Computed values

When Ni2MnGa (Fm-3m) is calculated with r2SCAN meta-GGA, the energy above the ground-state hull is 11 meV atom⁻¹, the cohesive energy is 4.22 eV atom⁻¹, the electronic DOS g(EF) is 0.81 per eV per atom, the γ_bare is 7.68 mJ/(mol K²) and the mass density is 8.37 g/cm^3. Experiment gives it a density of 8.09 g/cm³ (L21, powder, X-ray density from cell 5.835 A, X-ray diffraction).
We ran r²SCAN+rVV10 on monoclinic IrS4 (P2_1/c) and found that its energy above the ground-state hull is 57 meV atom⁻¹, its cohesive energy is 4.26 eV atom⁻¹, its electronic DOS g(EF) is 0.45 per eV per atom, its γ_bare is 5.35 mJ/(mol K²), its mass density is 5.72 g/cm^3 and its E_form (SOC) is -0.279 eV atom⁻¹.